DFT results

Within r2SCAN+rVV10, SrPaCl6 (C2/m) is found to have an effective mass m_n* for electrons 2° away from [101] of 3.3 m₀ and an effective mass m_n* for electrons 3° away from [10−1] of 25 m₀.
Within r2SCAN+rVV10, Cs2RbSr2Cl7 (I4/mmm) is found to have an effective mass of conduction electrons within the a–b plane of 0.44 m₀ and an electron mass parallel to the c-axis of 0.48 m₀.